- tetragonal Mg2Sc2Au3Zn (P-4m2): LDA ΔEf -0.69 eV atom⁻¹
- hexagonal Cs2W3O9(TeO3) (P63): r2SCAN K0 57 GPa